First-principles data

When aluminum-site silver (Ag_Al) in wurtzite AlN [P6_3mc, #186] (in the growth that favours it most) is calculated with r2SCAN with HSE06 band edges, the formation energy (charge 0, Fermi level at VBM) is 6.14 eV, the formation energy (charge -1, Fermi level at VBM) is 8.11 eV and the formation energy (charge -2, Fermi level at VBM) is 10.88 eV.

We ran r2SCAN+rVV10 with HSE06 band edges on a hydrogen interstitial defect (H_i) in trigonal HfMo2O8 [P-31c, #163] (in the growth that favours it most) and found that its formation energy (charge +1, Fermi level at VBM) is -2.51 eV, its formation energy (charge 0, Fermi level at VBM) is 1.31 eV, its formation energy (charge -1, Fermi level at VBM) is 6.00 eV and its formation energy (charge -2, Fermi level at VBM) is 10.84 eV.

We ran r2SCAN with HSE06 band edges on lithium-site nickel (Ni_Li) in potassium lithium gallium fluoride (K2LiGaF6) [Fm-3m, #225] (in the growth that favours it most) (remark: further charges may be stable) and found that its formation energy (charge +3, Fermi level at VBM) is -6.95 eV, its formation energy (charge +2, Fermi level at VBM) is -6.16 eV, its formation energy (charge +1, Fermi level at VBM) is -4.79 eV, its formation energy (charge 0, Fermi level at VBM) is 2.09 eV and its formation energy (charge -1, Fermi level at VBM) is 11.06 eV.

When a sulfur-site vacancy (V_S) in Ag4P2S7 [C2/c, #15] (site 8f at 0.0 0.37 0.6, in the growth that favours it most) is calculated with r2SCAN with HSE06 band edges (remark: further charges may be stable), the formation energy (charge 0, Fermi level at VBM) is 1.00 eV.

We ran r2SCAN with HSE06 band edges on Al vacancy in rhombohedral LaAlO3 [R-3c] (in the growth that favours it most) (remark: further charges may be stable) and found that its formation energy (charge +3, Fermi level at VBM) is 3.81 eV, its formation energy (charge +2, Fermi level at VBM) is 4.34 eV, its formation energy (charge +1, Fermi level at VBM) is 4.75 eV, its formation energy (charge 0, Fermi level at VBM) is 5.97 eV, its formation energy (charge -1, Fermi level at VBM) is 7.12 eV and its formation energy (charge -2, Fermi level at VBM) is 7.87 eV.

We ran r2SCAN with HSE06 band edges on zirconium-site nickel (Ni_Zr) in Ba6SrZr(BO3)6 [R-3, #148] (in the growth that favours it most) (remark: further charges may be stable) and found that its formation energy (charge 0, Fermi level at VBM) is 0.87 eV, its formation energy (charge -1, Fermi level at VBM) is 2.55 eV, its formation energy (charge -2, Fermi level at VBM) is 4.60 eV, its formation energy (charge -3, Fermi level at VBM) is 9.90 eV and its formation energy (charge -4, Fermi level at VBM) is 15.39 eV.

We ran r2SCAN+rVV10 with HSE06 band edges on Al on Zr's site in ZrSnF6 [P2/c] (in the growth that favours it most) (remark: further charges may be stable) and found that its formation energy (charge 0, Fermi level at VBM) is 2.56 eV and its formation energy (charge -1, Fermi level at VBM) is 4.12 eV.

When oxygen-site nitrogen (N_O) in M-TbTaO4 (site 8f at 0.24 0.47 0.21, in the growth that favours it most) is calculated with r2SCAN with HSE06 band edges, the formation energy (charge +3, Fermi level at VBM) is -2.05 eV, the formation energy (charge +2, Fermi level at VBM) is -1.12 eV, the formation energy (charge 0, Fermi level at VBM) is 2.35 eV and the formation energy (charge -1, Fermi level at VBM) is 4.24 eV.

When a molybdenum-site vacancy (V_Mo) in holmium molybdenum boride (HoMoB4) [Pbam, #55] (in the growth that favours it most) is calculated with r2SCAN with HSE06 band edges (remark: further charges may be stable), the formation energy (charge -1, Fermi level at VBM) is 3.91 eV, the formation energy (charge -2, Fermi level at VBM) is 4.00 eV, the formation energy (charge -3, Fermi level at VBM) is 4.70 eV and the formation energy (charge -4, Fermi level at VBM) is 5.85 eV.

When interstitial H in Ga27As26N [P1] (in the growth that favours it most) is calculated with r2SCAN with HSE06 band edges, the formation energy (charge +1, Fermi level at VBM) is 0.35 eV, the formation energy (charge 0, Fermi level at VBM) is 1.22 eV and the formation energy (charge -1, Fermi level at VBM) is 2.55 eV.

When yttrium-site magnesium (Mg_Y) in yttrium copper telluride (YCuTe2) [P3m1, #156] (in the growth that favours it most) is calculated with r2SCAN+rVV10 with HSE06 band edges, the formation energy (charge 0, Fermi level at VBM) is 0.56 eV and the formation energy (charge -1, Fermi level at VBM) is 0.58 eV.

When In on Zr's site in monoclinic ZrO2 [P21/c] (in the growth that favours it most) is calculated with r2SCAN with HSE06 band edges (remark: further charges may be stable), the formation energy (charge -1, Fermi level at VBM) is 3.01 eV.

We ran r2SCAN with HSE06 band edges on zinc-site indium (In_Zn) in RbZn2(HPO4)(PO4) [P-1, #2] (site 2i at 0.31 0.39 0.89, in the growth that favours it most) and found that its formation energy (charge +1, Fermi level at VBM) is -1.84 eV, its formation energy (charge 0, Fermi level at VBM) is 2.33 eV and its formation energy (charge -1, Fermi level at VBM) is 6.19 eV.

We ran r2SCAN with HSE06 band edges on Hf on Ca's site in SrCa3Hf4O12 [Pm] (site 1a at 0.48 0 0.51, in the growth that favours it most) (remark: further charges may be stable) and found that its formation energy (charge +2, Fermi level at VBM) is -8.14 eV, its formation energy (charge +1, Fermi level at VBM) is -2.77 eV and its formation energy (charge 0, Fermi level at VBM) is 3.04 eV.

We ran r2SCAN with HSE06 band edges on silicon-site boron (B_Si) in K6Si2O7 [P2_1/c, #14] (in the growth that favours it most) and found that its formation energy (charge +1, Fermi level at VBM) is 0.71 eV, its formation energy (charge 0, Fermi level at VBM) is 0.84 eV and its formation energy (charge -1, Fermi level at VBM) is 3.38 eV.

We ran r2SCAN with HSE06 band edges on oxygen-site carbon (C_O) in lithium tantalum oxide (Li5TaO5) [C2/m, #12] (site 2d at 0 0.5 0.5, in the growth that favours it most) (remark: further charges may be stable) and found that its formation energy (charge +4, Fermi level at VBM) is -5.87 eV, its formation energy (charge +3, Fermi level at VBM) is -3.44 eV, its formation energy (charge +1, Fermi level at VBM) is 1.03 eV, its formation energy (charge 0, Fermi level at VBM) is 4.13 eV and its formation energy (charge -1, Fermi level at VBM) is 6.95 eV.